Calculated properties

PBEsol run on Sc2Ti2O7 [C2/m, #12] finished: cell volume (22 atoms) = 286.1 Å³
MACE-MPA-0 (machine-learned potential) run on Sn2SSe [R-3m, #166] finished: unit cell volume (hexagonal axes) = 317.2 Å³, number of formula units Z = 3
HSE06+D3 run on Bi2CuCoO6 [P1, #1] finished: unit cell volume = 246.2 Å³, number of atoms in the cell = 20, volume per atom = 12.31 Å³
CHGNet 0.3.0 (machine-learned potential) run on Ga5P3As2 [R3m] finished: cell volume (hexagonal axes, 30 atoms) = 654.1 Å³
r2SCAN run on Tl2TcCl2F4 [C2/m, #12] finished: cell volume V (18 atoms) = 371.2 Å³
r2SCAN+rVV10 run on K2PtP2 [Cmcm, #63] finished: cell volume V (Z = 4) = 514.2 Å³
r2SCAN run on IrCuAl2 [Cmme] finished: conventional cell volume = 212.6 Å³, number of atoms in the cell = 16, volume per atom = 13.29 Å³
r2SCAN+SOC run on WTiN [P2/m, #10] finished: unit cell volume (Z = 2) = 72.41 Å³, volume per atom = 12.07 Å³
PBEsol run on TaAg3Pt5 [Imm2, #44] finished: cell volume V = 281.3 Å³, number of formula units Z = 2
r2SCAN+rVV10+SOC run on LaIn2N3 [P-3m1, #164] finished: unit-cell volume = 85.89 Å³, number of atoms in the cell = 6
PET-OMat-S (machine-learned potential) run on Al4NPAs2 [R3m, #160] finished: cell volume (hexagonal axes, Z = 3) = 464.4 Å³
r2SCAN run on MgLa2WO6 [R-3, #148] finished: volume of the unit cell (hexagonal axes, 30 atoms) = 373.6 Å³
HSEsol run on V6Nb [R-3, #148] (remark: doubtful: it relaxed to a cell whose proportions differ from the given one's by over 8%) finished: unit cell volume (hexagonal axes) = 282.2 Å³, number of formula units Z = 3
r2SCAN run on Pd4Al3Si [R3, #146] finished: volume of the conventional unit cell (hexagonal axes) = 341.3 Å³, number of formula units Z = 3, volume per atom = 14.22 Å³
r2SCAN run on Ca4RuSi [P4/nmm, #129] finished: unit-cell volume (24 atoms) = 763.4 Å³
rev-vdW-DF2 run on Ta2VC2 [R-3m, #166] finished: cell volume (hexagonal axes, Z = 3) = 178.2 Å³